ZnBe2Te3 (Cc)
functional: HSE
cell volume (24 atoms): 585.1 Å³

VCoSi (F-43m)
functional: GGA-PBE
volume of the conventional unit cell (12 atoms): 158.9 Å³

C14H20CuF12N2O2 (P2/c)
functional: r2SCAN+D4
volume of the conventional unit cell: 980.3 Å³
number of formula units Z: 2

MnRu5Si4 (P4/mmm)
functional: SevenNet-0 (machine-learned potential)
remark: not the ground state
unit cell volume (10 atoms): 126.9 Å³

tetraberyllium boride (P4/nmm)
functional: HSE
volume of the unit cell (10 atoms): 78.10 Å³
volume per atom: 7.810 Å³

TiCoAs (Pnma)
functional: r²SCAN
cell volume (Z = 4): 159.4 Å³

Eu2OsIr3Si4 (P-4m2)
functional: GGA-PBE
cell volume V (Z = 1): 173.4 Å³
volume per atom: 17.34 Å³

BaCuSeF (P4/nmm)
functional: GGA-PBEsol
volume of the conventional unit cell: 158.2 Å³
number of formula units Z: 2

Ti2Cd (I4/mmm)
functional: GGA-PBE
conventional cell volume: 110.9 Å³
number of atoms in the cell: 6
volume per atom: 18.49 Å³

iron(II) titanate (P-1)
functional: r2SCAN+U
unit cell volume: 106.2 Å³
number of formula units Z: 2

Ni3Sb (P63/mmc)
functional: r²SCAN
volume of the unit cell: 100.5 Å³
number of atoms in the cell: 8

LiSnBi (R-3m)
functional: r²SCAN
unit cell volume (hexagonal axes): 500.8 Å³
number of formula units Z: 6
volume per atom: 27.82 Å³

PdAuSn4 (P21/c)
functional: r²SCAN
volume of the conventional unit cell (Z = 2): 284.3 Å³

tetragonal rutile vanadium dioxide
functional: PET-OMat-S (machine-learned potential)
remark: doubtful: it relaxed to a cell whose proportions differ from the given one's by over 8%
unit cell volume: 61.83 Å³
number of atoms in the cell: 6

BaSnN2 (P4/nmm)
functional: r²SCAN
volume of the conventional unit cell: 143.0 Å³
number of formula units Z: 2

CrCo3 (Pm-3m)
functional: PET-OMat-S (machine-learned potential)
cell volume V: 42.90 Å³
number of atoms in the cell: 4
volume per atom: 10.73 Å³

AlBNP (P-6m2)
functional: r2SCAN+D3(BJ)-ATM
unit cell volume (Z = 1): 59.67 Å³
volume per atom: 14.92 Å³

ordered SrHf0.5Zr0.5O3 (P4/m)
functional: GGA-PBEsol
volume of the conventional unit cell: 136.3 Å³
number of atoms in the cell: 10

ordered HfS0.5SeTe0.5 (P3m1)
functional: rVV10
unit cell volume (6 atoms): 157.7 Å³

NiAs2 (Fm-3m)
functional: GGA-PBEsol
unit-cell volume (12 atoms): 193.0 Å³

TaW2Ru (Pm)
functional: r²SCAN
unit cell volume: 63.23 Å³
number of atoms in the cell: 4

SrSnP (P4/nmm)
functional: rVV10
volume of the conventional unit cell: 175.2 Å³
number of atoms in the cell: 6
volume per atom: 29.21 Å³

RaAg2Tl (Pmma)
functional: r²SCAN
unit-cell volume: 233.2 Å³
number of formula units Z: 2

PtB3 (P-6m2)
functional: r²SCAN
volume of the conventional unit cell: 35.49 Å³
number of atoms in the cell: 4
volume per atom: 8.873 Å³

LaYSbTe (R3m)
functional: MS1
unit cell volume (hexagonal axes, Z = 3): 382.5 Å³

ScInSe3 (Cmc2_1)
functional: rev-vdW-DF2
volume of the conventional unit cell (Z = 4): 512.5 Å³

K4FeTe3 (Pnma)
functional: r²SCAN
unit cell volume: 1310 Å³
number of atoms in the cell: 32

Zr2PtAl3 (Cmmm)
functional: DFT-LDA
conventional cell volume: 203.1 Å³
number of atoms in the cell: 12
volume per atom: 16.93 Å³

Y2Ru3Pt (R-3m)
functional: SevenNet-0 (machine-learned potential)
volume of the unit cell (hexagonal axes): 328.4 Å³
number of formula units Z: 3

VSe (P63/mmc)
functional: SevenNet-0 (machine-learned potential)
remark: not the ground state
unit cell volume: 70.67 Å³
number of atoms in the cell: 4
volume per atom: 17.67 Å³

MoW4 (C2/m)
functional: EAM (force field)
cell volume V: 158.7 Å³
number of formula units Z: 2

tellurium-I
functional: GGA-PBE
conventional cell volume: 104.1 Å³
number of atoms in the cell: 3
volume per atom: 34.69 Å³